Simulation summary

CoMn2Pt5 in Pbam was studied in r2SCAN, where its nearest neighbours (Co–Pt) equals 2.65 Å and its nearest neighbours (Mn–Pt) equals 2.68 Å.